DFT results

With LAK, we obtain for rock-salt TiC (Fm-3m) a D(E) averaged from about 0.2 eV below to about 0.2 eV above E$_{F}$ of 0.117 states/eV per atom. Calculations on MgAuSb (F$\bar{4}$3m) with r²SCAN-L yield a D(E) averaged from about 0.2 eV below to about 0.2 eV above E$_{F}$ of 0.157 states/eV per atom and an average electron speed at the Fermi level of 6.278 10⁵ m/s.